Computed values

Ag2AsOF5 (Imm2, orthorhombic) | DFT-PBEsol | median ħω of optical transitions: 9.112 eV
WSI4 (P-1, triclinic) | MS0 | median ħω of optical transitions: 2.188 eV
Hg2Cd6S7Se (P3m1, trigonal), at the lattice parameters of Pb2Cd6S7Se | DFT-PBEsol | median ħω of optical transitions: 3.749 eV
Ca2Ga2O5 (Ima2), +1.2% uniaxial strain along [010] | DFT-PBEsol | median ħω of optical transitions: 8.652 eV | E(ε) − E(0): 0.869 meV per atom | uniaxial stress σ (positive in tension): 2.038 GPa
β-beryllium monoxide | SOGGA11-X | median ħω of optical transitions: 18.85 eV
Zn2Cd2S2SeTe (Fmm2) | DFT-r2SCAN | median ħω of optical transitions: 5.631 eV | relative energy vs. C2 ordering: 9.578 meV per atom
FrLiAg2S2 (C2/m) | HSE06+BSE | median ħω of optical transitions: 5.189 eV
lithium silver oxide (Li5AgO4) (C2/m, monoclinic) | HSE06+BSE | median ħω of optical transitions: 6.224 eV
TiZr2S5Se (Cm, monoclinic), -1.5% (001) biaxial strain | rev-vdW-DF2 | median ħω of optical transitions: 2.300 eV | E(ε) − E(0): 2.910 meV per atom | direction-averaged in-plane stress σ_ip (positive for tension): -1.352 GPa
orthorhombic calcium zirconium trioxide (Pnma, orthorhombic), -0.8% [010] uniaxial strain | DFT-r2SCAN | median ħω of optical transitions: 8.789 eV | E(ε) − E(0): 0.759 meV per atom | uniaxial stress σ (positive in tension): -2.092 GPa
wurtzite aluminium arsenide (P63mc, hexagonal) | PBE0 | median ħω of optical transitions: 5.848 eV
4H-zinc monosulfide | v2-sregTM | median ħω of optical transitions: 6.390 eV